First-principles data

Ga4NbO8 (010) surface (C2/m, monoclinic), GaO1.5 (out of Ga4NbO8) termination above Ga3NbO6.5 (out of Ga4NbO8) and Ga4NbO8 | DFT (r2SCAN) | unoccupied surface-state position below the conduction band edge: 0.44 eV | directionally averaged tensile surface stress: 1.8 N/m